r2SCAN with HSE06 band edges predicts that Y on Ca's site in KCaF3 (Pnma) (in the growth that favours it most) (remark: further charges may be stable) has a formation energy ΔE_f with the Fermi level at the center of the bandgap of -2.43 eV.